{"formula": "ZrY2GeSe6", "sg": "P2/c, no. 13", "xc": "HSE06+D3", "magnetic moment [μB per formula unit]": 0.00}
{"formula": "MnS2", "sg": "P-3m1, no. 164", "xc": "r²SCAN+rVV10", "remark": "other calculations of this phase find no net moment", "magnetic moment [μB per formula unit]": 3.00}